First-principles data

| formula | symmetry | functional | result | measured |
|---|---|---|---|---|
| AgBiTeSe | F-43m | DFT-HSE06 | computed least direct gap 1.50 eV | - |
| CsRuInH6 | P312 | DFT-HSE06 | computed least direct gap 3.35 eV; computed band gap with spin-orbit coupling 3.20 eV; computed least direct gap with spin-orbit coupling 3.22 eV | - |
| ZnFeSnO4 | P4122 | DFT-HSE06 | computed least direct gap 1.49 eV; computed band gap with spin-orbit coupling 1.35 eV | - |
| CsLaP4O12 | P2_1 | DFT-HSE06 | computed least direct gap 7.17 eV | - |
| C4H8N2O5 | P2_1/c | r²SCAN+rVV10 | computed least direct gap 4.33 eV | - |
| KCuZrTe3 | P2_1/m | DFT-HSE06 | computed least direct gap 0.53 eV; computed band gap with spin-orbit coupling 0.27 eV | - |
| Bi2Fe4O9 | Pbam | r²SCAN+U | computed least direct gap 2.61 eV | Bi2Fe4O9 (Pbam): smallest direct gap = 2.8 eV (film, optical) |
| Th2N2Te | I4/mmm | DFT-HSE06 | computed least direct gap 2.38 eV; computed band gap with spin-orbit coupling 1.95 eV; computed least direct gap with spin-orbit coupling 2.05 eV | - |
| YCuGeSe3 | Cmcm | DFT-HSE06 | computed least direct gap 0.98 eV; computed band gap with spin-orbit coupling 0.92 eV | - |
| WMo3Te2Se6 | P-6m2 | DFT-HSE06 | computed least direct gap 1.05 eV; computed band gap with spin-orbit coupling 0.86 eV; computed least direct gap with spin-orbit coupling 0.86 eV | - |
| Cs2Sr2PuO6 | C2/m | DFT-r2SCAN | computed least direct gap 1.00 eV; computed band gap with spin-orbit coupling 0.86 eV | - |
| LiBa4W2N7 | P2/c | DFT-HSE06 | computed least direct gap 3.10 eV; computed band gap with spin-orbit coupling 3.01 eV; computed least direct gap with spin-orbit coupling 3.08 eV | - |
| C14H12Br2S3 | P2_12_12 | DFT-HSE06 | computed least direct gap 4.52 eV; computed band gap with spin-orbit coupling 4.50 eV | - |
| zircon-type NbBO4 | - | DFT-HSE06 | computed least direct gap 4.27 eV | - |
| C13H9Cu2N3O4 | Pc | DFT-HSE06 | computed least direct gap 2.87 eV; computed band gap with spin-orbit coupling 2.86 eV | - |
| pyroxene-type BiGaO3 | - | GW (G0W0@r²SCAN) | computed least direct gap 3.60 eV; quasiparticle weight at valence top 0.77; quasiparticle weight at conduction bottom 0.82; computed band gap with spin-orbit coupling 3.33 eV; computed least direct gap with spin-orbit coupling 3.41 eV | - |